Computed values

crystal	symmetry	system	method	remark	result
Zn4BeS5	I-4m2	Be on Zn's site, site 4e at 0 0 0.2, in the growth that favours it most	r2SCAN with HSE06 band edges	-	defect formation energy with EF halfway between the VBM and CBM 0.10 eV
Mn3Ni2RhP3	Amm2, #38	-	r2SCAN	-	Mn 3d contribution to N(EF) in states per eV per Mn atom 0.44; Ni 3d contribution to N(EF) in states per eV per Ni atom 0.28; Rh 4d contribution to N(EF) in states per eV per Rh atom 0.36; P 3p contribution to N(EF) in states per eV per P atom 0.19
CrPSe4	P-1	-	r2SCAN+rVV10	-	elastic tensor component C44 8.7 GPa; elastic tensor component C55 9.2 GPa; elastic tensor component C66 10.2 GPa; elastic tensor component C14 -0.6 GPa; elastic tensor component C15 -4.4 GPa; elastic tensor component C16 4.5 GPa
C10H12Cl2N4O2Zn	P-1, #2	-	r2SCAN+rVV10	-	electron effective mass mn* (density of states) 14 m_e; conduction-band effective DOS at 300 K 1.3e+21 per cm³; spacing of the two lowest CBs 0.14 eV; effective mass of holes 13 m_e; effective hole mass for density of states calculations 11 m_e; effective density of states in the valence band at 300 K 9.2e+20 per cm³
ZrOS	P213	-	r2SCANh	-	formation enthalpy -2.84 eV atom⁻¹
I4/mmm MoSi2(110) on P63/mmc Ti3Al(0001), fit 3	-	-	r2SCAN+rVV10	-	W_sep 4.19 J m-2; shortest nearest-neighbor distance across the interface 2.51 Å; work function of the film minus that of the substrate -0.214 eV
PrRh3B2	P6/mmm, #191	-	r2SCAN	-	phonon energy at 50% accumulation of the 77 K electrical resistivity 10 meV
Sr2Ni3IrAs4	P-4m2, #115	-	r2SCAN	metallic, and in good metals electrons carry most of the heat	Pugh's ratio B/G 2.06; longitudinal sound velocity 4.66 km s⁻¹; speed of sound (transverse waves) 2.53 km s⁻¹; average speed of sound 2.82 km s⁻¹; Debye temperature θD 323 K; theoretical minimum κL 0.80 W/(m·K)
PoS	P1, #1	-	r2SCAN+rVV10	-	calculated minimum vertical gap between the valence and conduction bands 0.97 eV; calculated band gap in the presence of spin-orbit coupling 0.35 eV
YIr2Si	I41/amd, #141	-	r2SCAN	-	ρλ along the worst axis 39.0 ×10⁻¹⁶ Ω m²
Ga4SnO8	C2/m, #12	-	r2SCAN	-	linear strain along a (%) per 1% increase in volume 0.56; percentage b-axis strain at 1% volumetric strain 0.17; percent c-axis strain at 1% volumetric strain 0.22
CaB4O7	Cmcm	-	PBEsol	-	static dielectric constant ε0 8.2
Sr3YCrO6	R-3c, #167	-	r2SCAN+U	-	largest local spin moment inside an integration sphere 2.42 μB; average spin splitting within 1 eV below the valence band maximum 0.003 eV; average spin splitting in the lowest 1 eV of unoccupied states 0.011 eV; energy difference E_non-AM − EAM between the most stable non-altermagnetic and altermagnetic orders 0.4 meV per magnetic atom
Nb4CrRu3	P4/mmm, #123	-	r2SCAN	-	absorptive part ε2 of the interband dielectric function averaged from 800 to 2500 nm 45
RbLaCdTe3	Cmcm	-	r2SCAN+rVV10 shifted to the HSE06 gap	-	calculated absorption onset energy minus bandgap 0.19 eV; direct absorption onset at α = 10 μm⁻¹ 2.95 eV; direct absorption coefficient at 589 nm 0.00 per μm; ideal PCE at 0.5 μm absorber thickness (direct transitions only) 10.8 %
Ti2GaC0.5N0.5	P63/mmc, #194	randomly mixed alloy	r2SCAN	-	energy of mixing -15.1 meV/atom; regular solution parameter Ω -0.242 eV per shared site; ρ 5.59 g cm⁻³; volume in excess of the Vegard's law prediction 0.0 %